[PET-OMat-S (machine-learned potential)] CdHgSnSe4 (I-4, #82): unit cell volume = 422.2 Å³, number of formula units Z = 2
[rVV10] zirconium dodecaboride (Fm-3m, #225): unit cell volume (Z = 4) = 407.2 Å³, volume per atom = 7.830 Å³
[r2SCAN meta-GGA] Y2InN (P6_3/mmc, #194): unit cell volume = 169.8 Å³, number of atoms in the cell = 8
[r2SCAN meta-GGA] Rb2LiVO4 (Cmc2_1, #36): unit cell volume = 539.2 Å³, number of formula units Z = 4
[DFT (PBEsol)] MgZn6In (P-6m2, #187): unit cell volume = 130.5 Å³, number of formula units Z = 1
[r²SCAN+U+rVV10] TiWSiO4(PO4)2 (P-1, #2): unit cell volume (34 atoms) = 458.3 Å³
[DFT (PBEsol)] ScTiPbN (P6_3mc, #186): unit cell volume = 126.5 Å³, number of atoms in the cell = 8, volume per atom = 15.81 Å³
[r²SCAN+rVV10] VTeSe (C2/m, #12): unit cell volume = 284.8 Å³, number of formula units Z = 4, volume per atom = 23.73 Å³